Computed values

ZrBr (R-3m) by HSE06 + SOC → intrinsic thermopower at room temperature 54 μV K⁻¹, intrinsic thermopower at 600 K 14 μV K⁻¹, intrinsic thermopower at 900 K -1 μV K⁻¹
bowieite (Rh2S3) by r2SCAN + SOC (remark: The undoped crystal's own electrons and holes change the coefficient by 10 μV/K or more up to 10¹⁹ per cm³ at 600 K and up to 10²⁰ at 900 K, and the second set's often at heavier doping and lower temperature too. Those values hang on the gap, and on giving electrons and holes the same relaxation time. r2SCAN usually makes a gap too narrow) → intrinsic thermopower at room temperature 181 μV K⁻¹, intrinsic thermopower at 600 K 67 μV K⁻¹
cuprostibite (Cu2Sb) by r2SCAN + SOC (remark: The undoped crystal's own electrons and holes change the coefficient by 10 μV/K or more up to 10²¹ per cm³ at 300 K, up to 10²¹ at 600 K and up to 10²¹ at 900 K, and the second set's often at heavier doping and lower temperature too. Those values hang on the overlap, and on giving electrons and holes the same relaxation time. r2SCAN can close a real gap) → intrinsic thermopower at room temperature 2 μV K⁻¹, intrinsic thermopower at 600 K 3 μV K⁻¹, intrinsic thermopower at 900 K 5 μV K⁻¹
tetragonal ZnHgS2 (I-42d) by r2SCAN + SOC (remark: The undoped crystal's own electrons and holes change the coefficient by 10 μV/K or more up to 10¹⁸ per cm³ at 900 K, and the second set's often at heavier doping and lower temperature too. Those values hang on the gap, and on giving electrons and holes the same relaxation time. r2SCAN usually makes a gap too narrow. HSE06 gives these bands a gap of 1.62 eV) → intrinsic thermopower at 600 K -570 μV K⁻¹, intrinsic thermopower at 900 K -359 μV K⁻¹
wurtzstannite SnZnCu2S4 by r2SCAN + SOC (remark: The undoped crystal's own electrons and holes change the coefficient by 10 μV/K or more up to 10¹⁹ per cm³ at 600 K and up to 10²⁰ at 900 K, and the second set's often at heavier doping and lower temperature too. Those values, of which some even have their sign reversed, hang on the gap, and on giving electrons and holes the same relaxation time. r2SCAN usually makes a gap too narrow. HSE06 gives these bands a gap of 1.22 eV) → Sc (undoped, 300 K) -597 μV K⁻¹, Sc (undoped, 600 K) -299 μV K⁻¹, Sc (undoped, 900 K) -196 μV K⁻¹
tetragonal Ta2La2SrN6 (I4/mmm) by HSE06 + SOC → intrinsic thermopower at 600 K -153 μV K⁻¹, intrinsic thermopower at 900 K -131 μV K⁻¹
ruarsite (RuAsS) by r2SCAN + SOC (remark: The undoped crystal's own electrons and holes change the coefficient by 10 μV/K or more up to 10¹⁹ per cm³ at 900 K, and the second set's often at heavier doping and lower temperature too. Those values hang on the gap, and on giving electrons and holes the same relaxation time. r2SCAN usually makes a gap too narrow. HSE06 gives these bands a gap of 1.51 eV) → intrinsic thermopower at 600 K 109 μV K⁻¹, intrinsic thermopower at 900 K 70 μV K⁻¹
orthorhombic TiCaS3 (Pnma) by r2SCAN + SOC (remark: The undoped crystal's own electrons and holes change the coefficient by 10 μV/K or more up to 10¹⁸ per cm³ at 600 K and up to 10¹⁹ at 900 K, and the second set's often at heavier doping and lower temperature too. Those values, of which some even have their sign reversed, hang on the gap, and on giving electrons and holes the same relaxation time. r2SCAN usually makes a gap too narrow. HSE06 gives these bands a gap of 1.00 eV) → Sc (undoped, 300 K) 110 μV K⁻¹, Sc (undoped, 600 K) 16 μV K⁻¹, Sc (undoped, 900 K) -17 μV K⁻¹
monoclinic Hg2P3Cl (C2/c) by r2SCAN + SOC → intrinsic thermopower at 900 K -225 μV K⁻¹
C7H6CuIN4 (C2) by r2SCAN + SOC (remark: The undoped crystal's own electrons and holes change the coefficient by 10 μV/K or more up to 10¹⁸ per cm³ at 900 K, and the second set's often at heavier doping and lower temperature too. Those values hang on the gap, and on giving electrons and holes the same relaxation time. r2SCAN usually makes a gap too narrow. HSE06 gives these bands a gap of 2.79 eV; The holes are so heavy that they may hop rather than move in bands, which the calculation assumes) → thermopower S (undoped, best-conducting direction, 900 K) -823 μV K⁻¹, Seebeck coefficient α without doping (second most conductive axis, T = 900 K) 839 μV K⁻¹, zero-doping Seebeck coefficient at 900 K in the third most conductive principal direction -783 μV K⁻¹
orthorhombic In2Ba (Imma) by HSE06 + SOC → Sc (undoped, 300 K) 15 μV K⁻¹, Sc (undoped, 600 K) 25 μV K⁻¹, Sc (undoped, 900 K) 30 μV K⁻¹
MoTe2 (P-6m2) by HSE06 + SOC → undoped thermopower at 600 K with ∇T along a -101 μV K⁻¹, undoped thermopower at 900 K with ∇T along a -89 μV K⁻¹, Sc (undoped, 600 K) -952 μV K⁻¹, Sc (undoped, 900 K) -748 μV K⁻¹
monoclinic La4N2Te2Se (C2/m) by HSE06 + SOC → intrinsic thermopower at 600 K 79 μV K⁻¹, intrinsic thermopower at 900 K 17 μV K⁻¹
monoclinic CoAs2 by r2SCAN + SOC (remark: The undoped crystal's own electrons and holes change the coefficient by 10 μV/K or more up to 10¹⁸ per cm³ at 300 K, up to 10²⁰ at 600 K and up to 10²⁰ at 900 K, and the second set's often at heavier doping and lower temperature too. Those values, of which some even have their sign reversed, hang on the gap, and on giving electrons and holes the same relaxation time. r2SCAN usually makes a gap too narrow. HSE06 gives these bands a gap of 0.28 eV) → zero-doping Seebeck coefficient at room temperature in the third most conductive principal direction 288 μV K⁻¹, zero-doping Seebeck coefficient at 600 K in the third most conductive principal direction 134 μV K⁻¹, zero-doping Seebeck coefficient at 900 K in the third most conductive principal direction 77 μV K⁻¹